When Bi3NbO7 (001) (#20) (O-terminated, with O and BiNb beneath, from the bulk band edges) is calculated with HSE06, the surface electron affinity χ is 3.25 eV.

We ran r2SCAN with spin–orbit coupling on C11H8IN3O (#2) and found that its r2SCAN E_g w/ SOC is 2.22 eV.

When conduction electrons in C3H4KN7O (#4) is calculated with HSE06 with spin–orbit coupling (remark: The electrons are so heavy that they may hop rather than move in bands, which the calculation assumes), the (PF/τ)_max (600 K) is 6.9 ×10¹⁰ W/(m K² s) and the (PF/τ)_max (900 K) is 6.4 ×10¹⁰ W/(m K² s).

We ran r2SCAN+U on β-copper(II) orthovanadate and found that its rigidity modulus is 46 GPa and its E is 117 GPa.

We ran r2SCAN on NbIr4Al3 (P4/mmm) and found that its calculated VBM–CBM gap is 0.00 eV.

We ran r2SCAN on ThNiAl (20-21) (#189) (without spin polarization) and found that its specific surface energy is 1.52 J m-2.

When K5NaI6 (#12) is calculated with r2SCAN+rVV10, the sodium electric field gradient (V_zz) is -0.02 ×10²¹ V/m², the asymmetry parameter η of the Na EFG tensor is 0.02, the magnitude of the Na quadrupole coupling constant is 0.051 MHz and the position of the highest-frequency peak in the sodium NQR spectrum is 0.025 MHz.

We ran r2SCAN on La2CdPdO6 (#14) and found that its nearest-neighbour Pd–O distance is 2.01 Å, its nearest-neighbour Cd–O distance is 2.24 Å and its nearest-neighbour La–O distance is 2.39 Å.

We ran r2SCAN on Sm2OSeF2 (#176) and found that its highest lattice vibrational frequency is 532 cm^-1, its centroid of the phonon DOS is 233 cm^-1, its Debye temperature from the first moment of the phonon density of states is 448 K, its widest phononic band gap is 10 cm^-1, its ZPE is 43.4 meV per atom and its c_V(298 K) is 0.305 J/(g K).

We ran HSE06 on C6H8K2O8 (#14) and found that its calculated minimum vertical gap between the valence and conduction bands is 6.69 eV and its calculated E_g^SOC is 6.65 eV.

We ran rigid-ion Morse (force field) on calcium oxide (ε_[110] = +3%, uniaxial) and found that its lowest optical phonon frequency at Γ (imaginary shown as negative) is 358.0 cm^-1.

We ran r2SCAN on BaRh2B2 (#139) and found that its Im ε_inter at ħω = 3 eV is 9.4 and its Im ε_inter at ħω = 5 eV is 7.0.